When PtPdSe4 (P21/c) (+3% biaxial strain in the (001) plane) is calculated with HSE06, the calculated minimum direct band gap is 1.201 eV.
When AgMg2InSe4 (Cm) is calculated with r2SCAN+rVV10, the mean force-constant self-term for Ag is 53 N/m, the mean force-constant self-term for Mg is 97 N/m, the mean force-constant self-term for In is 134 N/m and the mean force-constant self-term for Se is 115 N/m.
When SmAlO3 (Pnma) is calculated with r2SCAN, the phonon cut-off frequency ν_max is 761 1/cm, the centroid of the phonon DOS is 392 1/cm, the first-moment Debye temperature is 753 K, the largest phonon DOS gap is 18 1/cm, the zero-point energy is 73.0 meV atom⁻¹ and the specific heat at constant volume at 298 K is 0.404 J/g·K.
When interstitial nitrogen adjacent to sulfur replacing nitrogen in wurtzite AlN is calculated with HSE06, the metastable (0/-) defect level above the top of the valence band is 5.27 eV and the metastable (0/-) defect level below the bottom of the conduction band is 0.32 eV.
We ran r2SCAN on Ca2CuAuSb2 (Pm) and found that its plasma frequency ωp is 0.48 eV, its Fermi-surface rms average of vF is 3.02 ×10⁵ m/s, its ρλ is 667 ×10⁻¹⁶ Ω m², its lowest plasma frequency ωp is 0.42 eV, its plasma frequency along the direction where it is highest is 0.53 eV and its electrical resistivity times electron mean free path (ρ·λ) for transport along the best axis is 551 ×10⁻¹⁶ Ω m².
When AgZnSb (C2/m) is calculated with r2SCAN, the principal component of the electric field gradient at the antimony site is -10.3 ×10²¹ V/m², the asymmetry parameter of the electric field gradient at Sb is 0.12, the Sb quadrupolar coupling magnitude is 136 MHz and the highest Sb NQR frequency is 40.6 MHz.
We ran r2SCAN on LaBiRu2O7 (Imma) and found that its second-order elastic constant C44 is 89.0 GPa, its second-order elastic constant C55 is 82.9 GPa and its second-order elastic constant C66 is 72.2 GPa.
When LaIr6Si4 (P-6m2) is calculated with r2SCAN, the Re(ε) at 633 nm is 13 and the ε2 at 633 nm is 18.